First-principles data

ε-tantalum nitride (P-62m), at 300 K
functional: r2SCAN
median heat-carrier speed in the most thermally conductive direction: 1.5 km/s
median lifetime of phonons carrying heat along the best-conducting direction: 140 ps

CaAg4Zn2 (I4/mmm)
functional: r2SCAN
nearest-neighbour Zn–Zn distance: 2.64 Å
nearest-neighbour Ag–Ag distance: 2.76 Å
minimum calcium–silver bond distance d_min: 2.99 Å

CrNa4O4 (P-1)
functional: r2SCAN+U
heat of formation: -1.90 eV/atom

Ga8Ni6Si (R-3)
functional: r2SCAN
ε1 at 633 nm: 4.5
imaginary part of the dielectric function at 633 nm: 18